DFT results

RbLiGeF6 (P312), on the lattice of CsLiGeF6
functional: DFT-r2SCAN
frequency of the lowest Γ-point optical mode (negative values denote imaginary frequencies): 50.83 cm^-1
average electronic part of the relative permittivity: 1.803
mean long-wavelength refractive index: 1.343
optical birefringence (extraordinary minus ordinary): -0.003

ZrVAl2 (P4/mmm)
functional: DFT-HSE06
frequency of the lowest Γ-point optical mode (negative values denote imaginary frequencies): 112.3 cm^-1

SiGe (Imm2), under biaxial strain of -2.4% in the (001) plane, other dimensions fixed
functional: PET-OMat-S (machine-learned potential)
frequency of the lowest Γ-point optical mode (negative values denote imaginary frequencies): 89.95 cm^-1

LaSc₂F₃At₆ (Cm), at the lattice parameters of LaY₂F₃At₆
functional: r2SCAN+D3(BJ)
frequency of the lowest Γ-point optical mode (negative values denote imaginary frequencies): -108.6 cm^-1

vanadium iron boride (VFe₂B₄) (Immm)
functional: SevenNet-0 (machine-learned potential)
frequency of the lowest Γ-point optical mode (negative values denote imaginary frequencies): 129.0 cm^-1

vacancy-ordered double perovskite Cs2ZrBr6 (Fm-3m)
functional: N12
frequency of the lowest Γ-point optical mode (negative values denote imaginary frequencies): 17.99 cm^-1
average electronic part of the relative permittivity: 3.163
mean long-wavelength refractive index: 1.778
optical birefringence (extraordinary minus ordinary): 0.000

RuRhPt₂Al₄ intermetallic (P4mm)
functional: PET-OMat-S (machine-learned potential)
frequency of the lowest Γ-point optical mode (negative values denote imaginary frequencies): 68.77 cm^-1

gold aluminum gallium oxide (Au₃AlGa₂O₆) (C2/m), at the lattice parameters of Ag₃AlGa₂O₆
functional: DFT-PBEsol
frequency of the lowest Γ-point optical mode (negative values denote imaginary frequencies): 102.9 cm^-1

B₆Sb₅P (P31m), shear strain of +4.5% between the [112̄0] and [0001] directions
functional: r2SCAN+D3(BJ)-ATM
frequency of the lowest Γ-point optical mode (negative values denote imaginary frequencies): 103.2 cm^-1

yttrium indium gallium nitride (Y₂InGaN₄) (Amm2)
functional: DFT-HSE06
frequency of the lowest Γ-point optical mode (negative values denote imaginary frequencies): 71.96 cm^-1

CdZrF6 (Fm-3m)
functional: DFT-PBEsol
frequency of the lowest Γ-point optical mode (negative values denote imaginary frequencies): 13.87 cm^-1
average electronic part of the relative permittivity: 2.156
mean long-wavelength refractive index: 1.468
optical birefringence (extraordinary minus ordinary): 0.000

barium copper palladium oxide (Ba₄CuPdO₆) (C2/m)
functional: DFT-r2SCAN
frequency of the lowest Γ-point optical mode (negative values denote imaginary frequencies): 88.09 cm^-1

CuO (P42/mmc)
functional: MACE-MPA-0 (machine-learned potential)
frequency of the lowest Γ-point optical mode (negative values denote imaginary frequencies): 141.6 cm^-1

SiSTe (R3̄m), under biaxial strain of -1.5% in the (0001) plane
functional: r2SCAN+D3(BJ)
frequency of the lowest Γ-point optical mode (negative values denote imaginary frequencies): 23.71 cm^-1

α-PtO₂ (P6₃mc), under biaxial strain of -1% in the (0001) plane
functional: rev-vdW-DF2
frequency of the lowest Γ-point optical mode (negative values denote imaginary frequencies): 29.81 cm^-1
direction-averaged lattice contribution to the thermal conductivity at 300 K: 264.5 W m-1 K-1
lattice thermal conductivity perpendicular to the c axis at 300 K: 395.2 W m-1 K-1
average lattice thermal conductivity of the isotopically pure crystal at 300 K: 282.2 W m-1 K-1

Nb3VS10 (Pm)
functional: r2SCAN+D3(BJ)
frequency of the lowest Γ-point optical mode (negative values denote imaginary frequencies): -26.14 cm^-1

GeTiO₄ (P2₁/c)
functional: DFT-r2SCAN
frequency of the lowest Γ-point optical mode (negative values denote imaginary frequencies): 67.09 cm^-1
direction-averaged lattice contribution to the thermal conductivity at 300 K: 9.228 W m-1 K-1
average lattice thermal conductivity of the isotopically pure crystal at 300 K: 9.310 W m-1 K-1

SrCaLa₄In₂N₂ (I4/mmm), +2.4% strain applied along the [110] axis
functional: DFT-r2SCAN
frequency of the lowest Γ-point optical mode (negative values denote imaginary frequencies): -89.54 cm^-1

lithium hafnium fluoride (Li₂HfF₆) (P3̄1m)
functional: DFT-PBEsol
frequency of the lowest Γ-point optical mode (negative values denote imaginary frequencies): 152.9 cm^-1
average electronic part of the relative permittivity: 2.330
mean long-wavelength refractive index: 1.526
optical birefringence (extraordinary minus ordinary): 0.009

Sn2Ge5C (Cmm2), +1.6% biaxial strain in the (100) plane
functional: GFN1-xTB (tight binding)
frequency of the lowest Γ-point optical mode (negative values denote imaginary frequencies): -32.33 cm^-1

K₂SeCl₄ (I4/mmm)
functional: vdW-DF2
frequency of the lowest Γ-point optical mode (negative values denote imaginary frequencies): 54.59 cm^-1

MgZn₃S₂Te₂ (C2), uniaxially strained by +1.6% along [100], zero transverse strain
functional: DFT-HSE06
frequency of the lowest Γ-point optical mode (negative values denote imaginary frequencies): 69.96 cm^-1

aluminum gallium tin iodide (AlGaSnI₆) (R3), +0.5% strain applied along the [11̄00] axis
functional: HSE06+D3(BJ)
frequency of the lowest Γ-point optical mode (negative values denote imaginary frequencies): 25.14 cm^-1

As₄S₃ (R3̄m), pressurized to 1.5 GPa
functional: rVV10
frequency of the lowest Γ-point optical mode (negative values denote imaginary frequencies): 15.90 cm^-1

Ti2ZnAl3 (P63/mmc)
functional: PET-OMAD-S (machine-learned potential)
frequency of the lowest Γ-point optical mode (negative values denote imaginary frequencies): 76.90 cm^-1

Zn2GeTe4 (I-42m)
functional: rev-vdW-DF2
frequency of the lowest Γ-point optical mode (negative values denote imaginary frequencies): 45.31 cm^-1

silver mercury tin telluride (Ag₂HgSnTe₄) (I4̄2m)
functional: DFT-r2SCAN
frequency of the lowest Γ-point optical mode (negative values denote imaginary frequencies): 22.02 cm^-1
direction-averaged lattice contribution to the thermal conductivity at 300 K: 1.131 W m-1 K-1
lattice thermal conductivity perpendicular to the c axis at 300 K: 1.145 W m-1 K-1
phonon thermal conductivity along the c-axis at 300 K: 1.104 W m-1 K-1
average lattice thermal conductivity of the isotopically pure crystal at 300 K: 1.135 W m-1 K-1

Mg₅SSeTe₃ (R3m)
functional: DFT-PBEsol
frequency of the lowest Γ-point optical mode (negative values denote imaginary frequencies): 25.72 cm^-1

In₃PTe₂ (I4/mmm)
functional: DFT-r2SCAN
remark: doubtful: it relaxed to a cell whose proportions differ from the given one's by over 8%
frequency of the lowest Γ-point optical mode (negative values denote imaginary frequencies): 35.32 cm^-1

platinum gold arsenide (Pt₆AuAs) (Fm3̄m)
functional: DFT-PBEsol
frequency of the lowest Γ-point optical mode (negative values denote imaginary frequencies): -96.99 cm^-1

MoPt2Au (P4/mmm), on the lattice of MoPt2Cu
functional: DFT-HSE06
frequency of the lowest Γ-point optical mode (negative values denote imaginary frequencies): 102.9 cm^-1

Hg₂STe (R3m)
functional: DFT-PBEsol
frequency of the lowest Γ-point optical mode (negative values denote imaginary frequencies): 18.77 cm^-1